r²SCAN predicts that F6LiLuRb2 (Fm-3m, no. 225) has a volume of the unit cell of 606.4 Å³, a number of formula units Z of 4 and a volume per atom of 15.16 Å³. GGA-PBEsol gives FH4Li5 (C2/m, no. 12) a unit cell volume (Z = 2) of 159.7 Å³ and a volume per atom of 7.984 Å³.